Al2TaAsO8 (space group Cmmm) / HSE06 / unit cell volume 230.0 Å³ / number of atoms in the cell 24 / volume per atom 9.584 Å³
Cu4Br3Cl (space group P-43m) / PBE+SOC / unit cell volume 180.2 Å³ / number of formula units Z 1
Ce2N2BrCl (space group P4mm) / HSE06 / cell volume V 128.3 Å³ / number of formula units Z 1
LuAuSSe (space group I41md) / r²SCAN / unit cell volume 361.1 Å³ / number of formula units Z 4
Ta2PtCu3 (space group R-3m) / EAM (force field) / volume of the conventional unit cell (hexagonal axes) 251.7 Å³ / number of atoms in the cell 18
CdZn5S4Te2 (space group Cm) / r²SCAN+rVV10 / volume of the conventional unit cell (24 atoms) 552.5 Å³
HfNbSi (space group I4/mmm) / r²SCAN / cell volume V (12 atoms) 212.5 Å³
Na2MoCl3Br3 (space group R3m) / PBE / unit cell volume (hexagonal axes) 828.1 Å³ / number of formula units Z 3 / volume per atom 30.67 Å³